Calculated properties

Crystal  Symmetry  Functional  Remark  Result
Ba₃SrZn₃F₁₄  P31m  DFT (PBEsol)  -  conventional cell volume 307.8 Å³; number of formula units Z 1
RbK3Na2As2  P3m1  DFT (PBEsol)  -  cell volume V 261.0 Å³; number of atoms in the cell 8
SrIrRhO6  P-31m  SevenNet-l3i5 (machine-learned potential)  -  unit cell volume (18 atoms) 255.2 Å³; volume per atom 14.18 Å³
Tl₂Sr₂O₅  Cmc2₁  r2SCAN meta-GGA  -  conventional cell volume (Z = 4) 565.2 Å³
Nd₂SiS  Cmcm  r²SCAN+rVV10  -  volume of the unit cell 382.9 Å³; number of atoms in the cell 16
Pb  Im-3m  DFT (PBEsol)  -  volume of the unit cell (2 atoms) 61.10 Å³
Sr₂RhPt₃Si₄  P4̄m2  PET-OMat-S (machine-learned potential)  -  unit cell volume (10 atoms) 183.7 Å³
In₄Al₃N₆As  R3m  r2SCAN meta-GGA  -  volume of the unit cell (hexagonal axes) 625.6 Å³; number of atoms in the cell 42
TiV3  P4/mmm  WC  -  unit cell volume (4 atoms) 55.15 Å³
Ti₂TaGe₃  P2/m  optB88-vdW  -  unit-cell volume (6 atoms) 99.72 Å³
K₂SnF₆·H₂O  Fddd  r2SCAN meta-GGA  -  unit-cell volume 2884 Å³; number of formula units Z 16
Sr₃Zr₃In₂N₂  P4̄m2  DFT (PBEsol)  -  unit-cell volume 218.9 Å³; number of formula units Z 1; volume per atom 21.89 Å³
K₂TaCl₆  Fm3̄m  r2SCAN meta-GGA  -  cell volume (36 atoms) 961.0 Å³; volume per atom 26.69 Å³
SrPbMn₂O₆  Imma  r²SCAN+U  -  conventional cell volume (Z = 4) 495.6 Å³; volume per atom 12.39 Å³
Ti8AgAuGa6  I4/mmm  DFT (PBEsol)  -  unit cell volume (32 atoms) 491.5 Å³; volume per atom 15.36 Å³
HgZn₅STe₃Se₂  Pm  DFT-LDA  -  cell volume 296.6 Å³; number of formula units Z 1
CsCrBr₃  P4/mbm  r²SCAN+U+rVV10  -  conventional cell volume 303.4 Å³; number of atoms in the cell 10
PuAl₂  Cmmm  PET-OMat-S (machine-learned potential)  doubtful: it relaxed to a cell whose proportions differ from the given one's by over 8%  unit-cell volume 122.2 Å³; number of atoms in the cell 6
NbO(PO₄)  P4/n  r2SCAN meta-GGA  -  volume of the unit cell 169.1 Å³; number of atoms in the cell 14
Ti₂VBi  P4/mmm  r²SCAN+SOC  -  conventional cell volume (Z = 1) 70.81 Å³; volume per atom 17.70 Å³
DyRuBeSi  P2₁/m  r2SCAN meta-GGA  -  cell volume V (8 atoms) 129.2 Å³; volume per atom 16.15 Å³
Li21Fe4O16  C2  r²SCAN+U  -  unit cell volume (82 atoms) 775.7 Å³
MnVSe₄  P2/m  r²SCAN+rVV10  -  unit cell volume (Z = 1) 124.7 Å³
VSnS₄  Cmmm  DFT (PBEsol)  -  unit cell volume 242.4 Å³; number of atoms in the cell 12
InTe₅  P1̄  r2SCAN meta-GGA  -  unit-cell volume (Z = 2) 490.1 Å³; volume per atom 40.84 Å³
Mg₂AuGa  Fm3̄m  r2SCAN meta-GGA  -  volume of the unit cell 286.2 Å³; number of atoms in the cell 16; volume per atom 17.89 Å³
Au₄CuAgSn₆  P3m1  PET-OMat-S (machine-learned potential)  -  unit cell volume (Z = 1) 278.0 Å³
VS₂  I4̄m2  r2SCAN meta-GGA  -  unit cell volume 438.5 Å³; number of formula units Z 8
SnTiO3  P21/m  SevenNet-l3i5 (machine-learned potential)  -  conventional cell volume 153.3 Å³; number of formula units Z 2; volume per atom 15.33 Å³
ScAs  F4̄3m  PET-MAD-S 1.6+D3(BJ) (machine-learned potential)  -  cell volume V 219.9 Å³; number of atoms in the cell 8
La2Ag3In  Cm  DFT (PBEsol)  -  volume of the unit cell (12 atoms) 289.1 Å³
La2Rh4Ge3  Cmce  r2SCAN meta-GGA  -  unit cell volume 652.0 Å³; number of atoms in the cell 36